Compound & Symmetry & Case & Functional & Remark & Result \\
\hline
PdCrGeO₆ & P4₂nm & - & r²SCAN & - & Neel temperature 24 K; mean-field transition temperature T_MF 35 K; T_CW 24 K; magnon bandwidth W 18 meV; max. magnon speed 2.5 km s⁻¹; min. magnon speed 0.96 km s⁻¹ \\
CrNi₂Pt₈ & C2/m & - & r²SCAN & - & Drude plasma frequency 3.93 eV; rms band velocity at the Fermi level 3.19 ×10⁵ m/s; interconnect figure of merit ρλ 11.7 ×10⁻¹⁶ Ω m²; lowest Drude plasma frequency 3.66 eV; maximum plasma frequency 4.19 eV; resistivity–mean free path product along the best axis 9.69 ×10⁻¹⁶ Ω m² \\
C₁₅H₁₀O₂ & P1̄ & 4.5 GPa & r²SCAN+D3(BJ) & - & hole effective mass (harmonic mean over directions) 1.295 m0 \\
Ba2Cu2ThS5 & C2/m & - & an optimally tuned hybrid (PBE-based) & - & tuned short-range Fock exchange fraction α 31.2 %; Wannier spread Ω of the orbital used for tuning 2.74 Å² \\
Li₂In₂SiS₆ & Cc & hole carriers & HSE06 + spin-orbit coupling & - & maximum PF/τ at 300 K 9.1 ×10¹⁰ W/(m K² s) \\
ordered SiTe₀.₅S₀.₅ & P2₁ & - & r²SCAN+rVV10 & - & ΔE_f -0.2 eV per atom \\
amorphous O₆₆.₆₇Zr₃₃.₃₃ & - & C atom occupying a Zr site & HSE & this method missed its lab check; a learned potential made the glass; only 3 of 6 sites gave a value & spread (1σ) across sites of the vertical defect level above E_v for charge -1 to 0 0.24 eV \\
SrCoO₆I & P312 & - & HSE & - & theoretical band gap E_g 4.4 eV \\
Mg5Pd2ZnIn2 & P4/mbm & - & r²SCAN & - & density of states at the Fermi level 0.30 per eV per atom \\
InGa₂B₂P₅ & R3m & 1.5 GPa & HSE12s+SOC & - & theoretical band gap E_g 0.7 eV \\
YSn₃ & Cmcm & - & r²SCAN & - & average Bader volume per Y atom 17.2 Å^3; average Bader volume per Sn atom 29.9 Å^3 \\
Bi2Mg8Te5 & P3m1 & - & r²SCAN+rVV10 & - & mean atomic volume 32 A^3/atom \\
Ni₂Pt₉Zn & P4/mmm & - & r²SCAN & - & density of states at the Fermi level 1.06 per eV per atom \\
Ga2Te3 & Cc & electrons & r²SCAN + spin-orbit coupling & The undoped crystal's own electrons and holes change the coefficient by 10 μV/K or more up to 10¹⁸ per cm³ at 900 K, and the second set's often at heavier doping and lower temperature too. Those values hang on the gap, and on giving electrons and holes the same relaxation time. r2SCAN usually makes a gap too narrow. HSE06 gives these bands a gap of 1.15 eV & Seebeck coefficient α for a doping density of 1e+18/cm³ at 900 K -469 μV K⁻¹; Seebeck coefficient α for a doping density of 1e+19/cm³ at 900 K -463 μV K⁻¹; Seebeck coefficient α for a doping density of 1e+20/cm³ at 900 K -277 μV K⁻¹; Seebeck coefficient α for a doping density of 1e+21/cm³ at 900 K -123 μV K⁻¹ \\
Y₃CuAl₃Ge₂ & P6̄2m & - & r²SCAN & - & unscreened Drude ħω_p 3.46 eV; lowest principal unscreened plasma frequency 3.00 eV; first (lowest) plasmon energy 15.05 eV; solar absorptivity of the opaque material 45 %; light transmittance τ_v of a 10 nm layer 21 %; hyperbolic bandwidth 0.00 eV \\
Li₂CrTiO₄ & Pnma & - & r²SCAN+U shifted to the HSE06 gap & - & long-wavelength refractive index 2.16; electronic part of the relative permittivity (ε_el) 4.66; optical constant n at 589 nm 2.47; optical birefringence (λ → ∞) 0.133; Δn at 589 nm 0.512; E_onset (direct absorption, α = 1/μm) 2.17 eV \\